Computed values

formula	space group	case	functional	remark	result
BaYNb6Cl18	R3	-	r2SCAN	-	nearest-neighbour bond length d(Nb–Cl) 2.44 Å; nearest-neighbour bond length d(Y–Cl) 2.61 Å; nearest-neighbour bond length d(Ba–Cl) 3.36 Å
Ge3C	R3m, No. 160	uniaxial strain ε = -1.5% along [11-20]	SCAN	-	DOS near E_F (about ±0.2 eV) 0.127 states/eV per atom
C32H26CuN8O10	P-1, No. 2	-	r2SCAN+rVV10 shifted to the HSE06 gap	-	lowest photon energy with direct absorption coefficient α_dir ≥ 1 μm⁻¹ 4.18 eV; calculated offset of the absorption onset above the band gap 0.42 eV; lowest photon energy with direct absorption coefficient α_dir ≥ 10 μm⁻¹ 4.46 eV; optical absorption coefficient for vertical transitions at a wavelength of 589 nm 0.00 per μm; ideal solar cell efficiency η (thickness L = 0.5 μm, direct absorption) 0.0 %
amorphous As22Sb34Se44	-	-	r2SCAN+rVV10	a learned potential made the glass	mean Born charge of As 0.05 e; mean Born charge of Sb 2.67 e; mean Born charge of Se -2.09 e
C6H8B2O4	P-1	-	G0W0+BSE	-	electron–hole binding energy of the lowest direct excitonic state 1.492 eV; lowest bright exciton energy 4.408 eV; n_BSE(589 nm) 1.741
Fe3ZrHf2	P4/mmm, No. 123	-	r2SCAN	-	Néel temperature 436 K; T_ord (mean field) 517 K; spin-wave velocity along the slowest direction 41 km s⁻¹
Rb2N3I	P4/mbm, No. 127	-	r2SCAN+rVV10	-	E above hull 0.0 meV per atom; cohesive energy per atom 3.66 eV/atom; mass density 3.68 g cm⁻³; ΔH_f (incl. SOC) -0.737 eV/atom
Ta2CrRh	P4/mmm	-	r2SCAN	-	unscreened free-carrier plasma energy ħω_p 4.80 eV; minimum unscreened ħω_p over polarizations 4.26 eV; energy of the lowest plasmon mode 16.61 eV; solar absorptance of an opaque sample 40 %; visible light transmittance of a 10 nm film 16 %; width of the hyperbolic region 0.00 eV